Computed values

[PBEsol] chalcopyrite SnMgAs2: volume of the conventional unit cell = 441.0 Å³, number of formula units Z = 4, volume per atom = 27.56 Å³
[HSEsol] rhombohedral TiF3 in R-3c: cell volume V (hexagonal axes) = 356.9 Å³, number of atoms in the cell = 24
[MACE-MPA-0 (machine-learned potential)] Pt2PdTi3Si3 in P3m1, trigonal: unit cell volume (9 atoms) = 156.8 Å³
[PBE+D3] AlGaPSb in Pmm2, orthorhombic: cell volume = 99.56 Å³, number of formula units Z = 1
[r²SCAN] Rb2MoF5 in P4/mmm: cell volume V (8 atoms) = 162.6 Å³, volume per atom = 20.32 Å³
[AM05] MoTa3N2 in P3m1, trigonal: conventional cell volume (6 atoms) = 77.47 Å³
[PET-OMat-S (machine-learned potential)] LaNi2PbSi in I4mm: unit-cell volume = 193.2 Å³, number of atoms in the cell = 10
[r2SCANh] Sn16PbBe8Mg7P32 in P-4, tetragonal: conventional cell volume (64 atoms) = 1437 Å³
[r²SCAN] Ni3Ca2Si2 in Pmma, orthorhombic: unit cell volume (14 atoms) = 240.8 Å³, volume per atom = 17.20 Å³
[PBE] LiPO2 in R-3m, rhombohedral: unit cell volume (hexagonal axes) = 118.5 Å³, number of formula units Z = 3
[r²SCAN] C15 Cr2Ta: volume of the unit cell = 326.0 Å³, number of formula units Z = 8, volume per atom = 13.58 Å³
[PBE+D3] hexagonal Na3P in P63/mmc: unit cell volume = 179.8 Å³, number of atoms in the cell = 8, volume per atom = 22.47 Å³
[optB86b-vdW] Ga3Nb5 in I4/mcm, tetragonal: volume of the unit cell = 535.0 Å³, number of atoms in the cell = 32
[PBEsol] TiP in Fm-3m, cubic: unit cell volume (8 atoms) = 120.1 Å³
[PET-MAD-S 1.6 (machine-learned potential)] GaBaSiF in P4/nmm, tetragonal: volume of the unit cell = 175.0 Å³, number of formula units Z = 2
[r²SCAN] CsBrF2 in R-3m, rhombohedral: unit cell volume (hexagonal axes) = 371.5 Å³, number of formula units Z = 3